1. cubic RhSbSe (P213, no. 198): r2SCAN maximum e33 over all directions 0.17 C m⁻², maximum longitudinal piezoelectric coefficient d33* 1.3 pC/N, max. piezo charge constant d (shear mode) 2.3 pC/N, magnitude of dh 0.0 pC/N, largest longitudinal piezoelectric voltage constant 5.9 mV m/N, max. coupling kt² 0.1 %